DFT-PBEsol predicts that S substituting for Ni (site 1 of 2) in SrNi4O8 [R-3m] (1 in 8) has a density of states within about 0.4 eV of the Fermi level of 0.488 states/eV per atom, a spin polarisation near the Fermi level of 46.47 %, a net spin moment of the cell of 5.912 μB and a largest spin moment on one atom of 1.209 μB.

DFT-PBEsol predicts that the V_Zn⁰ defect (9-fold site) in Ca3Au2Zn9 [C2/m, no. 12] (28-atom supercell) has a density of states within about 0.4 eV of the Fermi level of 0.421 states/eV per atom.